First-principles data

crystal, space group, method, result
CsTiBr3, No. 12, r²SCAN+U+rVV10, elastic tensor component C46 0.0 GPa
Fm-3m DyH2(111) on P42/mnm Ti2N(210), -, r²SCAN+rVV10, work of separation (WoS) 2.03 J m-2; shortest interatomic distance across the interface 1.94 Å; interfacial contact potential -1.02 eV